Simulation summary

Ga8P6Se2S (C222_1) | DFT-HSE06 | calculated energy gap: 2.44 eV
fluorite-type Sn2Pt, under uniaxial strain of -3% in the [111] direction | DFT-PBE | calculated energy gap: 0.00 eV
triclinic CaGe2O5 | DFT-r2SCAN | calculated energy gap: 3.47 eV
CuRbC2 (P4_2/mmc) | DFT-HSE06 | calculated energy gap: 3.24 eV
BiRb3Cl6 (Fm-3m) | DFT-HSE06 | calculated energy gap: 4.93 eV
Pb2GeSe3 (P3m1), P3m1 ordering, 33% unlike pairs | HSEsol (remark: doubtful: the cells may differ in a second way, such as a distortion that only some of them made, so their differences needn't come from the stated change) | calculated energy gap: 0.40 eV
Al4InCuS8 (R3m) | DFT-HSE06 | calculated energy gap: 2.02 eV
AlTlTe2 (C2), spin-restricted | DFT-r2SCAN | calculated energy gap: 1.58 eV